Simulation summary

C6H4F4Br2N2 (P-1) by DFT-LDA => unit cell volume (18 atoms) 219.3 Å³, volume per atom 12.18 Å³
Co9Si4B2 (I-42m) by r²SCAN => unit cell volume (30 atoms) 298.5 Å³
Ir2BaBP (I4mm) by r²SCAN => unit cell volume 187.3 Å³, number of atoms in the cell 10, volume per atom 18.73 Å³
Ni3IrGe2Si2 (Pm) by GGA-PBE => unit cell volume 108.9 Å³, number of formula units Z 1
UNa2O4 (Pbam) by r²SCAN => unit cell volume (14 atoms) 193.5 Å³, volume per atom 13.82 Å³
SiO2 (P21) by r²SCAN => unit cell volume 179.3 Å³, number of formula units Z 4
ordered Ta0.2Nb0.8Ru (P2/m) by PET-OMat-S (machine-learned potential) => unit cell volume 161.0 Å³, number of atoms in the cell 10
CuLiBr2 (P-4m2) by PBE+D3 (remark: doubtful: it relaxed to a cell whose proportions differ from the given one's by over 8%) => unit cell volume (4 atoms) 87.74 Å³, volume per atom 21.94 Å³
NbPb2ScO6 (Pmm2) by MACE-MPA-0+D3(BJ) (machine-learned potential) => unit cell volume (10 atoms) 140.7 Å³, volume per atom 14.07 Å³
HfTe (I41md) by r²SCAN => unit cell volume 187.9 Å³, number of formula units Z 4
PbSiO3 (Pm-3m) by MS2 => unit cell volume (5 atoms) 51.08 Å³
CrHfN (P4/nmm) by SevenNet-0 (machine-learned potential) => unit cell volume 70.91 Å³, number of formula units Z 2
Pb4SO3 (P-43m) by GGA-PBEsol => unit cell volume (Z = 1) 193.4 Å³
SnSc6GeN (F-43m) by PET-MAD-S 1.6 (machine-learned potential) => unit cell volume (36 atoms) 690.2 Å³
ordered Mg0.4Cd0.6O (Imm2) by rev-vdW-DF2 => unit cell volume 291.1 Å³, number of atoms in the cell 20
AlSr3O (Pm-3m) by vdW-DF-cx => unit cell volume (5 atoms) 134.8 Å³
chalcopyrite GaCuTe2 by r²SCAN => unit cell volume 437.2 Å³, number of atoms in the cell 16
MgSnO2 (P4mm) by rVV10 => unit cell volume (Z = 1) 72.02 Å³
CuLu3O6 (P-1) by r²SCAN => unit cell volume 121.9 Å³, number of atoms in the cell 10
Al2InPAs2 (I-4m2) by r²SCAN => unit cell volume (Z = 2) 284.4 Å³
NiCu3 (C2/m) by MACE-MPA-0 (machine-learned potential) => unit cell volume 93.61 Å³, number of formula units Z 2, volume per atom 11.70 Å³
SbIn3S4Te2 (Cm) by r²SCAN => unit cell volume 656.2 Å³, number of atoms in the cell 20
Ni2PtRuSi4 (Pm) by PET-MAD-S 1.6 (machine-learned potential) => unit cell volume 105.8 Å³, number of atoms in the cell 8
InGaS2 (Pmn21) by r2SCAN+rVV10 => unit cell volume 175.9 Å³, number of formula units Z 2